Computed values

When MgTi2O2 [R-3m] is calculated with r2SCAN meta-GGA, the unit cell volume (hexagonal axes) is 164.8 Å³ and the number of formula units Z is 3.
When InAu2Sb [R-3m] is calculated with GGA-PBEsol, the unit cell volume (hexagonal axes) is 266.8 Å³ and the number of atoms in the cell is 12.
When BST 50/50 (BaSrTi2O6) [P4/mmm] is calculated with GGA-PBEsol, the unit cell volume (10 atoms) is 121.9 Å³.
When Cd3Sc2O6 [R3m] is calculated with GGA-PBEsol, the unit cell volume (hexagonal axes) is 467.9 Å³ and the number of formula units Z is 3.
We ran r2SCAN meta-GGA on SrCa2MgAu4 [R-3m] and found that its unit cell volume (hexagonal axes, Z = 3) is 566.2 Å³.
We ran SevenNet-0 (machine-learned potential) on ZnO [F-43m] and found that its unit cell volume (8 atoms) is 99.33 Å³.
When MoCo3 [Pmmn] is calculated with EAM (force field) (remark: doubtful: it relaxed to a cell whose proportions differ from the given one's by over 8%), the conventional cell volume is 97.00 Å³ and the number of atoms in the cell is 8.
We ran r2SCAN meta-GGA on K3Pb13 [Fm-3] and found that its unit cell volume (Z = 4) is 2476 Å³ and its volume per atom is 38.68 Å³.